Computed values

[MACE-MPA-0 (machine-learned potential)] Zr6C2B [P-31m]: cell volume V = 159.2 Å³, number of atoms in the cell = 9, volume per atom = 17.69 Å³
[PBE] Ga [Cmce]: cell volume (8 atoms) = 164.3 Å³
[r²SCAN+U] La5Cr5O14 [Pmc21, no. 26]: cell volume = 586.6 Å³, number of formula units Z = 2
[r²SCAN+rVV10] Rb6O2Te [P-31m, no. 162]: cell volume (Z = 1) = 338.2 Å³
[HISS] ReRh2 [Immm, no. 71]: unit cell volume = 81.26 Å³, number of atoms in the cell = 6
[r2SCAN] Sc2CO [R-3m, no. 166]: conventional cell volume (hexagonal axes) = 196.3 Å³, number of atoms in the cell = 12, volume per atom = 16.36 Å³
[r²SCAN+U] MgCd2PuO6 [R3, no. 146]: cell volume (hexagonal axes) = 380.1 Å³, number of formula units Z = 3, volume per atom = 12.67 Å³
[PBE] Pt2HgPb3 [P-6m2, no. 187]: cell volume V (Z = 1) = 157.0 Å³, volume per atom = 26.16 Å³
[r2SCAN] SrZr2VN5 [Imm2, no. 44]: volume of the unit cell = 220.5 Å³, number of atoms in the cell = 18
[r²SCAN+rVV10] KClO2 [Cmcm, no. 63]: unit cell volume (Z = 4) = 274.4 Å³
[vdW-DF3-opt2] SrCuOF [P4/nmm, no. 129]: cell volume = 107.6 Å³, number of atoms in the cell = 8, volume per atom = 13.44 Å³
[PBEsol] Ta2AuMg [P4/mmm, no. 123]: conventional cell volume (4 atoms) = 71.01 Å³
[PBE] Li2CdSiO4 [C2221]: cell volume V = 386.9 Å³, number of formula units Z = 4
[HISS] BaRh2P2 [I4/mmm]: unit cell volume (Z = 2) = 192.9 Å³
[LDA] Y2B3C2 [Cmmm, no. 65]: cell volume = 161.6 Å³, number of atoms in the cell = 14
[PBEsol] TiWSi4 [F222]: cell volume V (Z = 4) = 324.7 Å³, volume per atom = 13.53 Å³
[AM05] face-centered cubic Rh: unit cell volume (4 atoms) = 53.87 Å³
[r²SCAN+rVV10] YCuO3 [Pbcm, no. 57]: volume of the conventional unit cell (20 atoms) = 238.7 Å³, volume per atom = 11.94 Å³
[PBE] TiRuIrAl [P4mm, no. 99]: unit cell volume (4 atoms) = 56.91 Å³
[r2SCAN] Sc2MnNi2Sn [P-3m1]: cell volume (Z = 1) = 98.42 Å³, volume per atom = 16.40 Å³
[MACE-MPA-0+D3(BJ) (machine-learned potential)] Zr3HfO8 [Amm2, no. 38]: conventional cell volume = 274.2 Å³, number of formula units Z = 2
[vdW-DF2] BaAlSn [P-6m2, no. 187]: volume of the unit cell = 106.8 Å³, number of atoms in the cell = 3
[PBE] CrMnGaC [R3m, no. 160]: unit cell volume (hexagonal axes, Z = 3) = 134.4 Å³, volume per atom = 11.20 Å³
[rVV10] TiSSe [Cmc21]: cell volume V = 256.1 Å³, number of atoms in the cell = 12